DFT results

DFT (r2SCAN) predicts that Mg3GaSn2 (Cmmm) has an interband imaginary permittivity ε″ at 3 eV of 12 and an interband imaginary permittivity ε″ at 5 eV of 2.3.
DFT (r2SCAN) predicts that Sr4PtCu3 (Pmm2) has an interband imaginary permittivity ε″ at 0.5 eV of 37, an interband imaginary permittivity ε″ at 0.75 eV of 23, an interband imaginary permittivity ε″ at 1 eV of 18, an interband imaginary permittivity ε″ at 1.25 eV of 16, an interband imaginary permittivity ε″ at 1.5 eV of 14 and an interband imaginary permittivity ε″ at 2 eV of 12.
DFT (r2SCAN) predicts that TiMnSn (P63/mmc) has an interband imaginary permittivity ε″ at 0.5 eV of 15, an interband imaginary permittivity ε″ at 0.75 eV of 17, an interband imaginary permittivity ε″ at 1 eV of 27, an interband imaginary permittivity ε″ at 1.25 eV of 21, an interband imaginary permittivity ε″ at 1.5 eV of 21 and an interband imaginary permittivity ε″ at 2 eV of 17.
DFT (r2SCAN) predicts that ScRuPdZn (Pmmm) has an interband imaginary permittivity ε″ at 3 eV of 17 and an interband imaginary permittivity ε″ at 5 eV of 8.0.
DFT (r2SCAN) predicts that Ca2MgIn3 (Fmmm) has an interband imaginary permittivity ε″ at 0.5 eV of 102, an interband imaginary permittivity ε″ at 0.75 eV of 36, an interband imaginary permittivity ε″ at 1 eV of 16, an interband imaginary permittivity ε″ at 1.25 eV of 22, an interband imaginary permittivity ε″ at 1.5 eV of 27 and an interband imaginary permittivity ε″ at 2 eV of 21.
DFT (r2SCAN) predicts that NbCoIr (P63/mmc) has an interband imaginary permittivity ε″ at 3 eV of 37 and an interband imaginary permittivity ε″ at 5 eV of 12.
DFT (r2SCAN) predicts that YPdPtAl (P-3m1) has an interband imaginary permittivity ε″ at 0.5 eV of 99, an interband imaginary permittivity ε″ at 0.75 eV of 50, an interband imaginary permittivity ε″ at 1 eV of 28, an interband imaginary permittivity ε″ at 1.25 eV of 17, an interband imaginary permittivity ε″ at 1.5 eV of 15 and an interband imaginary permittivity ε″ at 2 eV of 8.5.
DFT (r2SCAN) gives Sr2Cu4ZnGa3 (P-4m2) an interband imaginary permittivity ε″ at 0.5 eV of 59, an interband imaginary permittivity ε″ at 0.75 eV of 40, an interband imaginary permittivity ε″ at 1 eV of 38, an interband imaginary permittivity ε″ at 1.25 eV of 31, an interband imaginary permittivity ε″ at 1.5 eV of 22 and an interband imaginary permittivity ε″ at 2 eV of 16.
DFT (r2SCAN) gives Ca2AgGa (Amm2) an interband imaginary permittivity ε″ at 3 eV of 5.2 and an interband imaginary permittivity ε″ at 5 eV of 3.4.
DFT (r2SCAN) predicts that HfPtZn2 (Cmcm) has an interband imaginary permittivity ε″ at 3 eV of 11 and an interband imaginary permittivity ε″ at 5 eV of 12.
DFT (r2SCAN) gives Pd5Au2Al (I4/mmm) an interband imaginary permittivity ε″ at 3 eV of 11 and an interband imaginary permittivity ε″ at 5 eV of 5.0.
DFT (r2SCAN) gives Ti5GaAs2 (I4/mcm) an interband imaginary permittivity ε″ at 3 eV of 11 and an interband imaginary permittivity ε″ at 5 eV of 8.8.
DFT (r2SCAN) gives Ba3AuIn (Fmmm) an interband imaginary permittivity ε″ at 3 eV of 5.4 and an interband imaginary permittivity ε″ at 5 eV of 4.6.
DFT (r2SCAN) predicts that Ta6NbW5 (Immm) has an interband imaginary permittivity ε″ at 0.5 eV of 37, an interband imaginary permittivity ε″ at 0.75 eV of 16, an interband imaginary permittivity ε″ at 1 eV of 15, an interband imaginary permittivity ε″ at 1.25 eV of 17, an interband imaginary permittivity ε″ at 1.5 eV of 19 and an interband imaginary permittivity ε″ at 2 eV of 14.
DFT (r2SCAN) gives Mg8Pd2In3 (Cmmm) an interband imaginary permittivity ε″ at 0.5 eV of 92, an interband imaginary permittivity ε″ at 0.75 eV of 73, an interband imaginary permittivity ε″ at 1 eV of 51, an interband imaginary permittivity ε″ at 1.25 eV of 33, an interband imaginary permittivity ε″ at 1.5 eV of 23 and an interband imaginary permittivity ε″ at 2 eV of 18.
DFT (r2SCAN) gives Ru3Ir (Pmmn) an interband imaginary permittivity ε″ at 0.5 eV of 43, an interband imaginary permittivity ε″ at 0.75 eV of 42, an interband imaginary permittivity ε″ at 1 eV of 39, an interband imaginary permittivity ε″ at 1.25 eV of 34, an interband imaginary permittivity ε″ at 1.5 eV of 40 and an interband imaginary permittivity ε″ at 2 eV of 49.
DFT (r2SCAN) gives CuAu6Zn (P4/mmm) an interband imaginary permittivity ε″ at 0.5 eV of 125, an interband imaginary permittivity ε″ at 0.75 eV of 31, an interband imaginary permittivity ε″ at 1 eV of 13, an interband imaginary permittivity ε″ at 1.25 eV of 8.1, an interband imaginary permittivity ε″ at 1.5 eV of 5.8 and an interband imaginary permittivity ε″ at 2 eV of 3.3.
DFT (r2SCAN) predicts that Mg2CuZn3 (R-3m) has an interband imaginary permittivity ε″ at 3 eV of 11 and an interband imaginary permittivity ε″ at 5 eV of 2.9.
DFT (r2SCAN) predicts that copper germanide (Imm2) has an interband imaginary permittivity ε″ at 0.5 eV of 24, an interband imaginary permittivity ε″ at 0.75 eV of 35, an interband imaginary permittivity ε″ at 1 eV of 43, an interband imaginary permittivity ε″ at 1.25 eV of 32, an interband imaginary permittivity ε″ at 1.5 eV of 27 and an interband imaginary permittivity ε″ at 2 eV of 22.
DFT (r2SCAN) gives nickel (I4/mmm) an interband imaginary permittivity ε″ at 3 eV of 9.1 and an interband imaginary permittivity ε″ at 5 eV of 3.8.
DFT (r2SCAN) gives CaIr4Ge6 (I-42m) an interband imaginary permittivity ε″ at 3 eV of 16 and an interband imaginary permittivity ε″ at 5 eV of 10.
r2SCAN+rVV10 gives Co2AsTe2 (P63/mmc) an interband imaginary permittivity ε″ at 0.5 eV of 22, an interband imaginary permittivity ε″ at 0.75 eV of 38, an interband imaginary permittivity ε″ at 1 eV of 31, an interband imaginary permittivity ε″ at 1.25 eV of 26, an interband imaginary permittivity ε″ at 1.5 eV of 33 and an interband imaginary permittivity ε″ at 2 eV of 16.
DFT (r2SCAN) gives La7Bi (Fm-3m) an interband imaginary permittivity ε″ at 3 eV of 9.4 and an interband imaginary permittivity ε″ at 5 eV of 5.1.
DFT (r2SCAN) gives TiIrZn2 (P21/m) an interband imaginary permittivity ε″ at 3 eV of 18 and an interband imaginary permittivity ε″ at 5 eV of 11.